Calculated properties

Q: What does r2SCAN give for Pd4PtCu7 in No. 164?
A: The interband ε2 (3 eV) is 9.3 and the interband ε2 (5 eV) is 5.4.

Q: What does r2SCAN give for ZrNb2AlB8 in No. 191?
A: The states at the Fermi level is 0.22 per eV per atom.

Task: estimate the r2SCAN result for Pd4Ag2MgZn in P4/mmm.
Answer: elastic constant C33 147.0 GPa, elastic constant C44 71.93 GPa, Poisson's ratio (Hill average) 0.364, longitudinal speed of sound in a polycrystal 4.341 km/s, transverse speed of sound in a polycrystal 2.006 km/s and elastic Debye temperature 270.9 K

Q: What does r2SCAN give for the (100) surface of Ni4Au3 in I4/mmm (5.5 Å film)?
A: The density of states within about 0.2 eV of the Fermi level is 0.791 states/eV per atom, the spin polarisation near the Fermi level is -59.66 % and the largest spin moment on one atom is 0.904 μB.

Q: What does r2SCAN shifted to the HSE06 gap give for PbGdCuS3 in No. 63?
A: The theoretical onset above band gap is 0.14 eV, the onset of direct absorption at 10 per μm is 3.16 eV, the direct absorption at 589 nm is 0.00 per μm and the efficiency of an ideal solar cell 0.5 μm thick by direct absorption is 9.4 %.

Task: estimate the r2SCAN result for MgRh2PdB in No. 123.
Answer: magnetisation 0.11 T and spin polarisation at Fermi level -45 %

Q: What does r2SCAN give for Mg2RhZn in No. 6?
A: The absorption of a small sphere in water (400 to 700 nm) is 18 μm²/μm³ and the absorption of a small sphere in water (700 to 1350 nm) is 5.7 μm²/μm³.

Q: What does r2SCAN give for the 121Sb Mössbauer spectrum of CaSb10O10S6 in C2/c?
A: The mean isomer shift against InSb is -4.06 mm/s.

Task: estimate the r2SCAN+rVV10 result for I4/mcm CoSn2(101) on P63mc AlN(11-20), fit 4.
Answer: shortest distance across 2.02 Å and interface dipole 0.688 eV

Task: estimate the r2SCAN result for Nb3Rh4Zn in Pmma.
Answer: field gradient Vzz (Zn) -1.75 ×10²¹ V/m², field gradient's asymmetry (Zn) 0.15, quadrupole coupling size (Zn) 5.15 MHz and highest NQR line (Zn) 1.54 MHz

Q: What does dielectric-dependent PBE0 give for a-Si2Tb2O7/GaN (remark: a learned potential made the glass; 4f levels left out)?
A: The theoretical insulator gap is 7.242 eV.

Q: What does r2SCAN give for Zn2As2O7 in C2/m?
A: The electron effective mass is 0.32 m_e.